Calculated properties

When the (100) surface plane of Li<sub>10</sub>Ca<sub>4</sub>CdSi<sub>5</sub>S<sub>20</sub> (I222) is calculated with HSE06, as a correction to r2SCAN+rVV10 (remark: a learned potential puts a cut that couldn't be used 0.23 J/m² lower; the crystal distorts in a learned potential), the HSE06 E<sub>vac</sub> − E<sub>VBM</sub> at the most stable surface is 7.19 eV and the surface EA (HSE06) is 4.56 eV.